Computed values

When Ti3NbSi2 (space group Cmcm) is calculated with DFT (PBEsol), the volume of the unit cell is 367.0 Å³ and the number of formula units Z is 4.
When Tl2LiTiCl6 (space group P-3m1) is calculated with DFT (PBEsol), the volume of the unit cell (10 atoms) is 244.0 Å³.
When KYPdO3 (space group Imm2) is calculated with DFT (r2SCAN), the volume of the unit cell is 167.3 Å³ and the number of formula units Z is 2.
We ran DFT (r2SCAN) on CaBi2B4O10 (space group P-1) and found that its volume of the unit cell (Z = 2) is 402.9 Å³.
We ran DFT (PBEsol) on indium(I) selenide (space group I4/mmm) and found that its volume of the unit cell (6 atoms) is 182.8 Å³ and its volume per atom is 30.46 Å³.
We ran DFT (r2SCAN) on BaNa6Sb (space group R-3m) and found that its volume of the unit cell (hexagonal axes) is 896.7 Å³ and its number of formula units Z is 3.
When Cd2SSe (space group I-42d) is calculated with DFT (PBEsol), the volume of the unit cell is 421.5 Å³, the number of formula units Z is 4 and the volume per atom is 26.34 Å³.
When Au5Pb (space group R32) is calculated with MACE-MPA-0 (machine-learned potential), the volume of the unit cell (hexagonal axes, 18 atoms) is 357.8 Å³.
We ran DFT (r2SCAN) on Al2SnO5 (space group Cmcm) and found that its volume of the unit cell (32 atoms) is 350.1 Å³.
When zirconium(IV) sulfide (space group Pca21) is calculated with DFT (r2SCAN), the volume of the unit cell (Z = 4) is 242.4 Å³ and the volume per atom is 20.20 Å³.
We ran hybrid DFT (HSE06) on ordered Mo0.5W0.5SiC2 (space group P3m1) and found that its volume of the unit cell (8 atoms) is 90.85 Å³.
When magnesium bromide (space group P-3m1) is calculated with r²SCAN+rVV10, the volume of the unit cell (Z = 1) is 79.47 Å³.